Simulation summary

r2SCAN run on CaNiAg (Imma) finished: absorption cross section per unit volume of a small sphere in water from 400 to 700 nm = 21 μm²/μm³, absorption cross section per unit volume of a small sphere in water from 700 to 1350 nm = 5.3 μm²/μm³
r2SCAN run on ScTaN2 (P6_3/mmc) finished: absorption cross section per unit volume of a small sphere in water from 400 to 700 nm = 10 μm²/μm³, absorption cross section per unit volume of a small sphere in water from 700 to 1350 nm = 1.7 μm²/μm³
r²SCAN+rVV10 run on Eu3PbN (Pm-3m) finished: absorption cross section per unit volume of a small sphere in water from 400 to 700 nm = 13 μm²/μm³, absorption cross section per unit volume of a small sphere in water from 700 to 1350 nm = 4.8 μm²/μm³
r2SCAN run on Ca4InGa2 (R-3m) finished: absorption cross section per unit volume of a small sphere in water from 400 to 700 nm = 26 μm²/μm³, absorption cross section per unit volume of a small sphere in water from 700 to 1350 nm = 5.3 μm²/μm³
r2SCAN run on Ru3Rh (Pmm2) finished: absorption cross section per unit volume of a small sphere in water from 400 to 700 nm = 5.5 μm²/μm³, absorption cross section per unit volume of a small sphere in water from 700 to 1350 nm = 2.5 μm²/μm³
r²SCAN+rVV10 run on In5Ga2Bi5 (C2/m) finished: absorption cross section per unit volume of a small sphere in water from 400 to 700 nm = 10 μm²/μm³, absorption cross section per unit volume of a small sphere in water from 700 to 1350 nm = 2.1 μm²/μm³
r2SCAN run on Mn2NiIn (F-43m) finished: absorption cross section per unit volume of a small sphere in water from 400 to 700 nm = 13 μm²/μm³, absorption cross section per unit volume of a small sphere in water from 700 to 1350 nm = 7.3 μm²/μm³
r2SCAN run on LaMg2Ge2 (P4/mmm) finished: absorption cross section per unit volume of a small sphere in water from 400 to 700 nm = 14 μm²/μm³, absorption cross section per unit volume of a small sphere in water from 700 to 1350 nm = 6.5 μm²/μm³
r2SCAN run on IrAgZn2 (P4/mmm) finished: absorption cross section per unit volume of a small sphere in water from 400 to 700 nm = 24 μm²/μm³, absorption cross section per unit volume of a small sphere in water from 700 to 1350 nm = 5.6 μm²/μm³
r2SCAN run on HfTiCu (P4/mmm) finished: absorption cross section per unit volume of a small sphere in water from 400 to 700 nm = 14 μm²/μm³, absorption cross section per unit volume of a small sphere in water from 700 to 1350 nm = 4.4 μm²/μm³
r2SCAN run on VFeSb (F-43m) finished: absorption cross section per unit volume of a small sphere in water from 400 to 700 nm = 8.7 μm²/μm³, absorption cross section per unit volume of a small sphere in water from 700 to 1350 nm = 5.9 μm²/μm³
r2SCAN run on SrBi(BO3)2 (C2/c) finished: absorption cross section per unit volume of a small sphere in water from 400 to 700 nm = 10 μm²/μm³, absorption cross section per unit volume of a small sphere in water from 700 to 1350 nm = 9.2 μm²/μm³
r2SCAN run on ordered Zr0.75Ti0.25Sb (R3) finished: absorption cross section per unit volume of a small sphere in water from 400 to 700 nm = 12 μm²/μm³, absorption cross section per unit volume of a small sphere in water from 700 to 1350 nm = 5.1 μm²/μm³
r2SCAN run on La4Rh2Zn5 (P2/m) finished: absorption cross section per unit volume of a small sphere in water from 400 to 700 nm = 21 μm²/μm³, absorption cross section per unit volume of a small sphere in water from 700 to 1350 nm = 5.3 μm²/μm³
r²SCAN+rVV10 run on Tl3RhO3 (P2_1/m) finished: absorption cross section per unit volume of a small sphere in water from 400 to 700 nm = 8.6 μm²/μm³, absorption cross section per unit volume of a small sphere in water from 700 to 1350 nm = 3.8 μm²/μm³
r2SCAN run on BaAg2Zn3 (C2/m) finished: absorption cross section per unit volume of a small sphere in water from 400 to 700 nm = 23 μm²/μm³, absorption cross section per unit volume of a small sphere in water from 700 to 1350 nm = 3.6 μm²/μm³
r2SCAN run on Ba2Si (P-62m) finished: absorption cross section per unit volume of a small sphere in water from 400 to 700 nm = 17 μm²/μm³, absorption cross section per unit volume of a small sphere in water from 700 to 1350 nm = 3.6 μm²/μm³
r2SCAN run on HfNiAs (Pnma) finished: absorption cross section per unit volume of a small sphere in water from 400 to 700 nm = 13 μm²/μm³, absorption cross section per unit volume of a small sphere in water from 700 to 1350 nm = 5.1 μm²/μm³
r2SCAN run on ScCuZn11 (C2/m) finished: absorption cross section per unit volume of a small sphere in water from 400 to 700 nm = 10 μm²/μm³, absorption cross section per unit volume of a small sphere in water from 700 to 1350 nm = 4.2 μm²/μm³
r2SCAN run on ordered In0.3Ga0.7 (C2/m) finished: absorption cross section per unit volume of a small sphere in water from 400 to 700 nm = 3.6 μm²/μm³, absorption cross section per unit volume of a small sphere in water from 700 to 1350 nm = 0.93 μm²/μm³
r2SCAN run on GdRu3B2 (P6/mmm) finished: absorption cross section per unit volume of a small sphere in water from 400 to 700 nm = 16 μm²/μm³, absorption cross section per unit volume of a small sphere in water from 700 to 1350 nm = 4.9 μm²/μm³
r2SCAN run on Sc3AuZn2 (P-3m1) finished: absorption cross section per unit volume of a small sphere in water from 400 to 700 nm = 20 μm²/μm³, absorption cross section per unit volume of a small sphere in water from 700 to 1350 nm = 8.9 μm²/μm³
r2SCAN run on LaY3Pt2 (Pmc2_1) finished: absorption cross section per unit volume of a small sphere in water from 400 to 700 nm = 23 μm²/μm³, absorption cross section per unit volume of a small sphere in water from 700 to 1350 nm = 6.7 μm²/μm³
r2SCAN run on BaAg2Ga (R-3m) finished: absorption cross section per unit volume of a small sphere in water from 400 to 700 nm = 36 μm²/μm³, absorption cross section per unit volume of a small sphere in water from 700 to 1350 nm = 4.9 μm²/μm³